Calculated properties

## Mo3B2 (space group P4/mbm), Pt replacing Mo (Pt_Mo) (12-fold site), substitution level 1/18
rMS-RPBEl results
average DOS within approximately ±0.4 eV of the Fermi level: 0.473 states/eV per atom

## ordered Hg0.5Zn0.5S (space group Pna21)
DFT-r2SCAN results
maximum thickness-shear electromechanical coupling coefficient k²: 3.2 %
highest e_31,f under substrate clamping: 0.50 C/m2
highest figure of merit for piezoelectric energy harvesting: 2.0 GPa

## ordered Ba0.2Ca0.8Te (space group C2/m), -1.5% isotropic strain within the (001) plane
DFT-r2SCAN results
remark: without LO-TO splitting
highest Γ-point phonon frequency: 201 1/cm

## Pd2AuAl2 (space group Cmc21)
DFT-r2SCAN results
unscreened plasma frequency: 5.58 eV
square root of the mean-square Fermi velocity: 7.60 ×10⁵ m/s
bulk resistivity × electron mean free path: 12.7 ×10⁻¹⁶ Ω m²
lowest Drude plasma frequency: 4.74 eV
highest plasma frequency ω_p in any direction: 6.26 eV
ρ × λ (best axis): 10.6 ×10⁻¹⁶ Ω m²

## P-421m BaTe3(001) on F-43m TiNiSn(100)
r²SCAN+rVV10 results
work of separation: 1.68 J m-2
shortest interfacial contact distance: 2.47 Å
interfacial dipole energy: 0.693 eV

## Ag4GaSn (space group Imma)
DFT-r2SCAN results
optical dielectric constant (real part, 633 nm): -10
ε_2 at 633 nm: 20

## PbCdO3 (space group Pnma), mobile electrons
HSE06+SOC results
Seebeck coefficient α for a doping density of 1e+18/cm³ at room temperature: -251 μV/K
Seebeck coefficient α for a doping density of 1e+19/cm³ at room temperature: -93 μV/K
Seebeck coefficient α for a doping density of 1e+20/cm³ at room temperature: -25 μV/K

## Pd3(AsO4)2 (space group P-1), 600 K
DFT-r2SCAN results
intragrain lattice thermal conductivity along a for a grain size of 100 nm: 3.7 W/(m K)
phonon thermal conductivity in the b direction inside one 100 nm grain: 2.0 W/(m K)
lattice thermal conductivity along the c axis within a single 100 nm grain: 2.9 W/(m K)

## Zn2HgN6F6 (space group C2/m)
DD-RSH-CAM results
computed energy band gap: 9.32 eV

## AgInS2 (space group R3m)
DFT-PBEsol results
average DOS within approximately ±0.2 eV of the Fermi level: 0.172 states/eV per atom
average Fermi velocity: 2.753 10⁵ m/s

## YPt3(110) (Pm-3m) deposited on SiGe(110) (F-43m)
r²SCAN+rVV10 results
remark: this method failed a lab check: work of separation
work of separation: 3.90 J m-2

## TmCo3B2 (space group P6/mmm), (10-10) surface plane, terminated by B over 2 Co
DFT-r2SCAN results
E_vac − E_F: 5.36 eV

## ordered GaTeI0.5Br0.5 (space group Cm)
r²SCAN+rVV10 results
computed minimum vertical gap between the valence and conduction bands: 1.38 eV
computed band gap with SOC: 0.92 eV

## Sc4Pd15Sn (space group P4/mmm)
DFT-r2SCAN results
lightness (L*): 81
a*: -2
CIELAB b* (+ yellow, − blue): -8
colour coordinate C* (CIELAB): 8

## brannerite-type ZnV2O6, Zn vacancy defect (Va_Zn)
r²SCAN with HSE06 band edges results
(+4/+3) defect level above the top of the valence band: 0.40 eV
(+4/+3) defect level below the bottom of the conduction band: 3.41 eV
(+3/+2) defect level above the top of the valence band: 0.80 eV
(+3/+2) defect level below the bottom of the conduction band: 3.02 eV

## C16H8Cl2Cu2N4O2 (space group P-1)
r²SCAN+rVV10 results
closest C–H contact distance: 1.08 Å
closest C–O contact distance: 1.24 Å
closest C–N contact distance: 1.35 Å
closest Cu–N contact distance: 1.90 Å
closest Cu–Cl contact distance: 2.23 Å

## Co2Al5 (space group P63/mmc)
LAK results
spin moment per Co atom: 0.00 Bohr magnetons

## GaSbO4 (space group Cmmm), electrons
r²SCAN+SOC results
Seebeck coefficient α for a doping density of 1e+18/cm³ at 900 K: -458 μV/K
Seebeck coefficient α for a doping density of 1e+19/cm³ at 900 K: -264 μV/K
Seebeck coefficient α for a doping density of 1e+20/cm³ at 900 K: -102 μV/K

## Ag2BeGeSe4 (space group I-4), N replacing Se (N_Se), Δμ at the growth limit of lowest defect ΔH_f
r²SCAN with HSE06 band edges results
formation energy in the 0 charge state with the Fermi level at the valence band maximum: 3.01 eV
formation energy in the -1 charge state with the Fermi level at the valence band maximum: 3.07 eV

## HgCd7Te8 (space group F-43m), Te on Cd's site, site 24g at 0.0 0.25 0.25, in the growth that favours it most
r²SCAN+rVV10 with HSE06 band edges results
remark: further charges may be stable
formation energy ΔE_f with the Fermi level at the center of the bandgap: 1.46 eV

## Sc4CoRh2Zn (space group R-3m)
DFT-r2SCAN results
Sc 3d orbital occupancy per atom: 1.9
scandium 3d band centre (filled states only, Fermi level at zero): -2.07 eV
Co 3d orbital occupancy per atom: 7.9
cobalt 3d band centre (filled states only, Fermi level at zero): -1.92 eV
Rh 4d orbital occupancy per atom: 8.4
rhodium 4d band centre (filled states only, Fermi level at zero): -2.77 eV

## ErPdGa (space group Pnma)
DFT-r2SCAN results
reflectance at 450 nm: 42 %
reflectance at 550 nm: 54 %
reflectance at 633 nm: 62 %
reflectance at 650 nm: 62 %

## PdSnSe3 (space group C2/m)
r²SCAN+rVV10 results
vibrational free energy at 50 K: 26 meV per atom
vibrational free energy at 100 K: 20 meV per atom
vibrational free energy at 200 K: -3 meV per atom
vibrational free energy at 298 K: -38 meV per atom
vibrational free energy at 600 K: -189 meV per atom
vibrational free energy at 1000 K: -447 meV per atom

## TmBi2O4I (space group P4/mmm)
DFT-r2SCAN results
Tm 5d orbital occupancy per atom: 1.1
centroid of the occupied Tm 5d PDOS (E_VBM = 0): -3.50 eV
Bi 6s orbital occupancy per atom: 1.7
centroid of the occupied Bi 6s PDOS (E_VBM = 0): -8.71 eV
Bi 6p orbital occupancy per atom: 1.5
centroid of the occupied Bi 6p PDOS (E_VBM = 0): -3.83 eV